DFT results

At the G0W0+BSE level, BaGeAs2O8 (space group C2/m) shows a binding energy of the lowest direct exciton of 0.977 eV, an energy of the lowest bright exciton of 5.620 eV and a refractive index at 589 nm with excitons of 1.746. Experiment gives BaZrO3 (Pm-3m) a = 4.191 Å (cubic perovskite, 298 K, X-ray diffraction). At the SCAN level, cubic BaZrO$_{3}$ (space group Pm-3m) shows a lattice constant a of 4.203 Å. At the r²SCAN+rVV10 level, C22H30O4S2Si2 (space group P-1) shows a bulk modulus of 12 GPa. According to r²SCAN shifted to the HSE06 gap, B2 Se4 Sr1 (space group P2$_{1}$/c) has a refractive index at long wavelengths of 2.36, an electronic permittivity of 5.59, a refractive index at 589 nm of 2.47, a birefringence at long wavelengths of 0.071, a birefringence at 589 nm of 0.085 and a Abbe number of 17. At the r²SCAN+D3(BJ)-ATM level, ordered Hg$_{0.75}$Zn$_{0.25}$Te(100) surface (space group I-42m) (6.4 Å film) (remark: doubtful: the cells may differ in a second way, such as a distortion that only some of them made, so their differences needn't come from the stated change) shows a surface electron affinity of 4.20 eV. At the r²SCAN+rVV10 level, Ga1 Se2 Te1 (space group P1) shows an elastic constant (C45) of 2.0 GPa, an elastic constant (C46) of -0.8 GPa and an elastic constant (C56) of -2.5 GPa. At the r2SCAN meta-GGA level, AgO (space group P42/mmc) shows a unscreened plasma energy of free electrons of 3.34 eV, a least unscreened plasma energy over polarisations of 2.92 eV, a lowest plasmon of 1.63 eV, a width of clear window above plasmon of 0.38 eV, a sunlight absorbed by an opaque piece of 53 % and a daylight through a 10 nm film of 69 %. At the r2SCAN meta-GGA level, Au1 Bi1 Pd2 (space group P4/mmm) shows a states at the Fermi level of 0.32 per eV per atom. According to r²SCAN+rVV10, Ge2 Sb1 Se3 (space group P2$_{1}$/m) has a mean on site force constant (Ge) of 99 N/m, a mean on site force constant (Sb) of 106 N/m and a mean on site force constant (Se) of 99 N/m. According to AM05, RbAgSe (space group P4/nmm) has a computed band gap of 0.58 eV. According to r2SCAN meta-GGA, Ba3 N6 Si2 Sr2 (space group C2/c) has an energy above hull of 0.0 meV/atom, a cohesive energy of 4.83 eV/atom and a density of 5.11 g/cm³. At the r²SCAN shifted to the HSE06 gap with spin–orbit coupling level, Cs4 F12 Pb3 Sr1 (space group Im-3m) shows an onset of direct absorption at 10 per μm of 4.61 eV, a direct absorption at 589 nm of 0.00 per μm and an efficiency of an ideal solar cell 0.5 μm thick by direct absorption of 0.5 %. According to r²SCAN+D4, Ga3 Se2 Te1 (space group Cm) (-1% biaxial strain in the (001) plane) has a computed smallest direct gap of 1.198 eV. According to r2SCAN meta-GGA, Tb3ONSe2 (space group C2/m) has a highest phonon frequency of 671 cm-1, a highest longitudinal phonon frequency at gamma of 670 cm-1, a mean phonon frequency of 222 cm-1, a Debye temperature of the mean phonon frequency of 427 K, a widest phonon gap of 102 cm-1 and a zero point energy of 41.4 meV/atom. At the r²SCAN+rVV10 level, Be2 Cl8 Cs1 Np1 (space group R-3) shows a distance to the next valence band of its spin of 0.11 eV and a distance to the valence top of the other spin of 1.53 eV. At the HSE06 hybrid DFT level, SrInGaF6 (space group P312) shows a computed least direct gap of 4.97 eV and a computed band gap with spin-orbit coupling of 4.77 eV.